compound  symmetry  method  result
Pb3Cr2O7  Cmc21  PBE+U  cell volume V 691.7 Å³; number of formula units Z 4
tungsten titanium telluride (WTiTe<sub>4</sub>)  Cmm2, No. 35  r2SCAN+rVV10  conventional cell volume (12 atoms) 324.1 Å³
rubidium palladium gold fluoride (Rb<sub>2</sub>PdAuF<sub>6</sub>)  Fm-3m, No. 225  DFT-PBEsol  unit cell volume 657.8 Å³; number of formula units Z 4
Hf-Al compound Hf<sub>5</sub>Al<sub>4</sub>  P6<sub>3</sub>/mcm, No. 193  DFT (r2SCAN)  cell volume 344.0 Å³; number of formula units Z 2; volume per atom 19.11 Å³
MgS (magnesium monosulfide)  P4/nmm, No. 129  DFT (LDA)  unit-cell volume (Z = 2) 76.08 Å³
scandium gallium nitride (Sc<sub>3</sub>Ga<sub>2</sub>N<sub>5</sub>)  C2/m, No. 12  DFT-PBE  unit cell volume 218.0 Å³; number of formula units Z 2; volume per atom 10.90 Å³
Pb<sub>2</sub>LuAsS<sub>6</sub>  P4/mmm, No. 123  SevenNet-0 (machine-learned potential)  conventional cell volume 245.3 Å³; number of formula units Z 1
Co-Ga-Al compound Co<sub>2</sub>GaAl  Fm-3m, No. 225  TPSS  unit-cell volume (16 atoms) 182.9 Å³
Cs2PbSnIBr5  Pmmm  revPBE+D3(BJ)  unit cell volume (10 atoms) 415.7 Å³
magnesium zinc aluminum oxide (MgZnAl<sub>4</sub>O<sub>8</sub>)  F-43m, No. 216  DFT-PBEsol  unit cell volume 535.5 Å³; number of atoms in the cell 56
Ga<sub>2</sub>SbBr  R-3m, No. 166  DFT-PBEsol  unit-cell volume (hexagonal axes) 298.5 Å³; number of formula units Z 3
Mn-Ni-Mg compound Mn<sub>2</sub>NiMg<sub>3</sub>  P4/mmm, No. 123  MACE-MPA-0 (machine-learned potential)  cell volume (Z = 1) 97.58 Å³